r2SCAN shifted to the HSE06 gap run on HgBa2O3 [R-3m] finished: direct absorption edge (α = 1 μm⁻¹) = 3.64 eV, calculated absorption onset energy minus bandgap = 0.13 eV, direct absorption edge (α = 10 μm⁻¹) = 3.92 eV, direct contribution to the absorption coefficient at 589 nm = 0.00 per μm, maximum theoretical PV efficiency for a 0.5-micrometer-thick absorber (direct absorption only) = 0.9 %